Computed values

* Cu2MgSiS4 (I-42m, no. 121): DFT (PBEsol) cell volume V (Z = 2) 292.0 Å³, volume per atom 18.25 Å³